Computed values

1. TiZrMn2O6 in R3, +1% axial strain in the [1-100] direction: PBE+U largest on-site spin moment 4.532 μ_B
2. CoGe in Pm-3m: DFT-PBEsol largest on-site spin moment 0.699 μ_B
3. VTeSe, sheet, two layers, parallel, Se over a hollow: DFT-PBE largest on-site spin moment 0.865 μ_B
4. ZnMnO2 in P3m1, spins antiparallel between neighbouring (0001) planes: PBE+U largest on-site spin moment 4.467 μ_B
5. NiClBr, sheet, bilayer, 180° twist, Cl on top of Ni: DFT (LDA) largest on-site spin moment 1.335 μ_B, interlayer binding energy of the bilayer 0.181 J/m^2
6. CrSBr, sheet, uniaxially strained in-plane by +2.4%, normal to a shortest lattice vector, remaining dimensions unchanged: PBEsol+U largest on-site spin moment 3.055 μ_B
7. InAl6P7 in Cm, neutral P vacancy (site 5 of 7), 42-atom cell: DFT-PBE largest on-site spin moment 0.279 μ_B
8. molysite (FeCl3) in R-3, sheet, 2 layers: r2SCAN+rVV10 (remark: not the ground state) largest on-site spin moment 3.994 μ_B
9. Mn2SrBaO6 in P-6m2, spins antiparallel between neighbouring (0001) planes: PBEsol+U largest on-site spin moment 2.850 μ_B
10. InCo2TiN in P4/mmm: hybrid DFT (HSE06) largest on-site spin moment 1.752 μ_B
11. CoBr2, sheet, parallel-stacked bilayer, Br on top of Co: LDA (VWN) largest on-site spin moment 2.405 μ_B
12. SbFeO2F2 in C2/c, -1% equibiaxial strain in (100): DFT-PBEsol largest on-site spin moment 3.720 μ_B, strain energy Es 1.343 meV per atom, ⟨σ∥⟩ (tension positive) -1.251 GPa